{"compound": "Mg3MoPd12", "space_group": "P4/mmm", "method": "r2SCAN meta-GGA", "stiffness matrix element C11 [GPa]": 205, "stiffness matrix element C12 [GPa]": 145, "stiffness matrix element C13 [GPa]": 130, "stiffness matrix element C33 [GPa]": 199, "stiffness matrix element C44 [GPa]": 80.8, "stiffness matrix element C66 [GPa]": 90.3}
{"compound": "C2H6N6O2", "space_group": "Cc", "method": "r2SCAN+rVV10", "stiffness matrix element C46 [GPa]": 6.9}
{"compound": "rhombohedral elemental antimony", "method": "r2SCAN+rVV10", "stiffness matrix element C11 [GPa]": 104, "stiffness matrix element C12 [GPa]": 25.8, "stiffness matrix element C13 [GPa]": 23.2, "stiffness matrix element C33 [GPa]": 42.5, "stiffness matrix element C44 [GPa]": 38.4, "stiffness matrix element C14 [GPa]": -23.2, "lab value": "C11 = 101.3 GPa (single crystal, 295 K), C12 = 34.5 GPa (single crystal, 295 K), C13 = 26.1 GPa (trigonal, single crystal, 298 K, adiabatic), C33 = 44.5 GPa (single crystal, 298 K), C44 = 39.3 GPa (single crystal, 295 K)"}
{"compound": "C18H10Cl2N2O2", "space_group": "P-1", "method": "r2SCAN+rVV10", "stiffness matrix element C44 [GPa]": 12.4, "stiffness matrix element C55 [GPa]": 8.4, "stiffness matrix element C66 [GPa]": 11.7, "stiffness matrix element C14 [GPa]": 1.9, "stiffness matrix element C15 [GPa]": -0.5, "stiffness matrix element C16 [GPa]": 1.5}
{"compound": "Ca3GaSi3", "space_group": "Imm2", "method": "r2SCAN meta-GGA", "stiffness matrix element C44 [GPa]": 33.8, "stiffness matrix element C55 [GPa]": 39.6, "stiffness matrix element C66 [GPa]": 45.5}
{"compound": "(ClO2)BF4", "space_group": "Cc", "method": "r2SCAN+rVV10", "stiffness matrix element C44 [GPa]": 11.0, "stiffness matrix element C55 [GPa]": 22.8, "stiffness matrix element C66 [GPa]": 7.5, "stiffness matrix element C15 [GPa]": 7.1, "stiffness matrix element C25 [GPa]": 1.5, "stiffness matrix element C35 [GPa]": 10.2}
{"compound": "CoPt2", "space_group": "Pnma", "method": "r2SCAN meta-GGA", "stiffness matrix element C44 [GPa]": 132, "stiffness matrix element C55 [GPa]": 70.2, "stiffness matrix element C66 [GPa]": 141}
{"compound": "BaZrN2", "space_group": "P4/nmm", "method": "r2SCAN meta-GGA", "stiffness matrix element C11 [GPa]": 162, "stiffness matrix element C12 [GPa]": 118, "stiffness matrix element C13 [GPa]": 72.9, "stiffness matrix element C33 [GPa]": 137, "stiffness matrix element C44 [GPa]": 36.1, "stiffness matrix element C66 [GPa]": 102}
{"compound": "antiperovskite Mn3IrN", "method": "r2SCAN meta-GGA", "stiffness matrix element C11 [GPa]": 323, "stiffness matrix element C12 [GPa]": 99.6, "stiffness matrix element C44 [GPa]": 101}
{"compound": "terbium scandate", "space_group": "Pnma", "method": "r2SCAN meta-GGA", "stiffness matrix element C44 [GPa]": 85.3, "stiffness matrix element C55 [GPa]": 87.7, "stiffness matrix element C66 [GPa]": 109}
{"compound": "Rh2AuAl8", "space_group": "C2/m", "method": "r2SCAN meta-GGA", "stiffness matrix element C44 [GPa]": 54.0, "stiffness matrix element C55 [GPa]": 66.4, "stiffness matrix element C66 [GPa]": 45.3, "stiffness matrix element C15 [GPa]": 2.3, "stiffness matrix element C25 [GPa]": -4.9, "stiffness matrix element C35 [GPa]": -1.9}
{"compound": "C16H14ClNO3S", "space_group": "P1", "method": "r2SCAN+rVV10", "stiffness matrix element C11 [GPa]": 15.1, "stiffness matrix element C12 [GPa]": 9.6, "stiffness matrix element C13 [GPa]": 10.0, "stiffness matrix element C22 [GPa]": 21.1, "stiffness matrix element C23 [GPa]": 8.9, "stiffness matrix element C33 [GPa]": 26.7}
{"compound": "C8H8FNO", "space_group": "Cc", "method": "r2SCAN+rVV10", "stiffness matrix element C46 [GPa]": -2.0}
{"compound": "C-type ferric metaphosphate", "method": "r2SCAN+U and HSE06", "stiffness matrix element C44 [GPa]": 46.6, "stiffness matrix element C55 [GPa]": 51.7, "stiffness matrix element C66 [GPa]": 63.0, "stiffness matrix element C15 [GPa]": -16.8, "stiffness matrix element C25 [GPa]": -1.6, "stiffness matrix element C35 [GPa]": 1.1}
{"compound": "GaPSe3S", "space_group": "P1", "method": "r2SCAN+rVV10", "stiffness matrix element C45 [GPa]": -0.6, "stiffness matrix element C46 [GPa]": 0.2, "stiffness matrix element C56 [GPa]": 1.6}
{"compound": "Pd2AgZn9", "space_group": "P4/mmm", "method": "r2SCAN meta-GGA", "stiffness matrix element C11 [GPa]": 145, "stiffness matrix element C12 [GPa]": 95.7, "stiffness matrix element C13 [GPa]": 118, "stiffness matrix element C33 [GPa]": 133, "stiffness matrix element C44 [GPa]": 67.2, "stiffness matrix element C66 [GPa]": 57.3}
{"compound": "Cu3TiTe3Se", "space_group": "R3m", "method": "r2SCAN+rVV10", "stiffness matrix element C11 [GPa]": 60.4, "stiffness matrix element C12 [GPa]": 21.3, "stiffness matrix element C13 [GPa]": 25.4, "stiffness matrix element C33 [GPa]": 49.1, "stiffness matrix element C44 [GPa]": 8.4, "stiffness matrix element C14 [GPa]": 3.9}
{"compound": "TiMnRhGa", "space_group": "I-4m2", "method": "r2SCAN meta-GGA", "stiffness matrix element C11 [GPa]": 277, "stiffness matrix element C12 [GPa]": 49.2, "stiffness matrix element C13 [GPa]": 131, "stiffness matrix element C33 [GPa]": 214, "stiffness matrix element C44 [GPa]": 99.0, "stiffness matrix element C66 [GPa]": 6.2}
{"compound": "MgNi2AsO6", "space_group": "P1", "method": "r2SCAN+U", "stiffness matrix element C24 [GPa]": 5.8, "stiffness matrix element C25 [GPa]": -14.4, "stiffness matrix element C26 [GPa]": -6.1, "stiffness matrix element C34 [GPa]": 5.3, "stiffness matrix element C35 [GPa]": -3.8, "stiffness matrix element C36 [GPa]": 3.3}
{"compound": "Sr5Ga2As", "space_group": "I4/mcm", "method": "r2SCAN meta-GGA", "stiffness matrix element C11 [GPa]": 52.3, "stiffness matrix element C12 [GPa]": 17.6, "stiffness matrix element C13 [GPa]": 22.9, "stiffness matrix element C33 [GPa]": 36.2, "stiffness matrix element C44 [GPa]": 20.0, "stiffness matrix element C66 [GPa]": 23.6}
{"compound": "LaCuON", "space_group": "P4/nmm", "method": "r2SCAN meta-GGA", "remark": "elastically unstable", "stiffness matrix element C11 [GPa]": 126, "stiffness matrix element C12 [GPa]": 68.1, "stiffness matrix element C13 [GPa]": 90.5, "stiffness matrix element C33 [GPa]": 150, "stiffness matrix element C44 [GPa]": -14.8, "stiffness matrix element C66 [GPa]": 50.9}
{"compound": "Ni3TeO8", "space_group": "P2", "method": "r2SCAN+U", "stiffness matrix element C11 [GPa]": 236, "stiffness matrix element C12 [GPa]": 131, "stiffness matrix element C13 [GPa]": 115, "stiffness matrix element C22 [GPa]": 292, "stiffness matrix element C23 [GPa]": 126, "stiffness matrix element C33 [GPa]": 324}
{"compound": "Ni3Ge2", "space_group": "R-3m", "method": "r2SCAN meta-GGA", "stiffness matrix element C11 [GPa]": 284, "stiffness matrix element C12 [GPa]": 134, "stiffness matrix element C13 [GPa]": 94.3, "stiffness matrix element C33 [GPa]": 259, "stiffness matrix element C44 [GPa]": 66.0, "stiffness matrix element C14 [GPa]": -4.0}
{"compound": "Rb2NiAuO4", "space_group": "Cm", "method": "r2SCAN+U", "stiffness matrix element C44 [GPa]": 6.2, "stiffness matrix element C55 [GPa]": 16.7, "stiffness matrix element C66 [GPa]": 7.7, "stiffness matrix element C15 [GPa]": -0.3, "stiffness matrix element C25 [GPa]": -0.2, "stiffness matrix element C35 [GPa]": -0.4}